DFT results

Formula	Space group	Functional	Result
hexagonal Hf<sub>4</sub>ZnSnO<sub>2</sub>	P-6m2, #187	DFT (PBEsol)	unit cell volume (Z = 1) 126.1 Å³; volume per atom 15.76 Å³
cubic RuPdZnAl	F-43m, #216	r2SCAN meta-GGA	unit cell volume (16 atoms) 216.3 Å³
trigonal CsRb<sub>2</sub>Cl<sub>3</sub>	P-3m1, #164	r2SCAN meta-GGA	unit cell volume (6 atoms) 193.6 Å³
tetragonal SnSbO<sub>2</sub>I	I4mm, #107	HSE06 hybrid DFT	unit cell volume (Z = 2) 209.1 Å³
O3-NaCrO<sub>2</sub>	-	r2SCAN+U	unit cell volume (hexagonal axes, 12 atoms) 121.9 Å³
monoclinic HgPb<sub>2</sub>I<sub>3</sub>Cl	Cm, #8	HISS	unit cell volume 720.6 Å³; number of formula units Z 2
orthorhombic Au<sub>4</sub>InSn<sub>3</sub>	Pmm2, #25	PET-MAD-S 1.6 (machine-learned potential)	unit cell volume (8 atoms) 182.0 Å³
AuAsTe	Pca21	r2SCAN+D4	unit cell volume (12 atoms) 312.5 Å³
cubic TaGe	F-43m, #216	MACE-MPA-0 (machine-learned potential)	unit cell volume 193.6 Å³; number of formula units Z 4; volume per atom 24.20 Å³
orthorhombic SrSn<sub>4</sub>Se<sub>3</sub>S<sub>2</sub>	Immm, #71	r2SCAN meta-GGA	unit cell volume 540.8 Å³; number of formula units Z 2
monoclinic W<sub>2</sub>Nb<sub>2</sub>SeTe<sub>7</sub>	Pm, #6	optB88-vdW	unit cell volume 319.7 Å³; number of atoms in the cell 12
rock-salt HfN	Fm-3m, #225	r2SCAN meta-GGA	unit cell volume (8 atoms) 91.80 Å³
rhombohedral Ga<sub>4</sub>LuIn<sub>3</sub>O<sub>12</sub>	R3, #146	SevenNet-l3i5 (machine-learned potential)	unit cell volume (hexagonal axes) 724.4 Å³; number of atoms in the cell 60
rhombohedral Ni<sub>4</sub>Ga<sub>3</sub>Ge	R3, #146	MACE-MPA-0 (machine-learned potential)	unit cell volume (hexagonal axes) 305.1 Å³; number of formula units Z 3
orthorhombic CuReO<sub>4</sub>	Cmcm, #63	r2SCAN+U+rVV10	unit cell volume (Z = 4) 320.9 Å³
trigonal Ni<sub>2</sub>GaSb<sub>2</sub>	P-3m1, #164	r2SCAN meta-GGA	unit cell volume 101.9 Å³; number of formula units Z 1
orthorhombic Sr<sub>5</sub>Sb<sub>2</sub>O<sub>2</sub>	Ima2, #46	r2SCAN0	unit cell volume (36 atoms) 1056 Å³
cubic Sr<sub>2</sub>UNiO<sub>6</sub>	Fm-3m, #225	HSE06 hybrid DFT	unit cell volume 546.3 Å³; number of formula units Z 4; volume per atom 13.66 Å³
wurtzite BP	P63mc	DFT (PBEsol)	unit cell volume 46.18 Å³; number of atoms in the cell 4
rhombohedral HgZn	R-3m, #166	DFT (PBE)	unit cell volume (hexagonal axes) 127.5 Å³; number of atoms in the cell 6
tetragonal NaIn<sub>3</sub>P<sub>2</sub>Te<sub>2</sub>	P-4m2, #115	GAM	unit cell volume (Z = 1) 262.7 Å³; volume per atom 32.84 Å³
tetragonal CdZn<sub>4</sub>S<sub>3</sub>Se<sub>2</sub>	I-4m2, #119	r2SCAN meta-GGA	unit cell volume 436.7 Å³; number of formula units Z 2
trigonal In<sub>2</sub>AlN<sub>3</sub>	P-3m1, #164	MACE-MPA-0 (machine-learned potential)	unit cell volume 68.72 Å³; number of formula units Z 1; volume per atom 11.45 Å³
orthorhombic PtGe	-	PET-MAD-S 1.6 (machine-learned potential)	unit cell volume (8 atoms) 131.5 Å³
rhombohedral In<sub>4</sub>P<sub>3</sub>Sb	R3m, #160	DFT (PBE)	unit cell volume (hexagonal axes, 24 atoms) 699.7 Å³
orthorhombic YSc<sub>5</sub>N<sub>6</sub>	Pmmm, #47	DFT (PBEsol)	unit cell volume 140.1 Å³; number of atoms in the cell 12; volume per atom 11.68 Å³
LiAuF4	Cmc21	r2SCAN+rVV10	unit cell volume (24 atoms) 300.7 Å³
1T-SnSe<sub>2</sub>	P-3m1, #164	optB86b-vdW	unit cell volume (Z = 1) 78.69 Å³
monoclinic WMo<sub>4</sub>S<sub>10</sub>	Cm, #8	GFN1-xTB (tight binding)	unit cell volume 524.8 Å³; number of atoms in the cell 30
tetragonal CrCo<sub>4</sub>	I4/m, #87	MEAM (force field)	unit cell volume (10 atoms) 111.2 Å³; volume per atom 11.12 Å³
tetragonal BaSrZrTiN<sub>4</sub>	P4mm, #99	r2SCAN meta-GGA	unit cell volume 131.6 Å³; number of formula units Z 1; volume per atom 16.45 Å³
tetragonal LiCu<sub>2</sub>P<sub>2</sub>	I4/mmm, #139	r2SCAN meta-GGA	unit cell volume (Z = 2) 140.8 Å³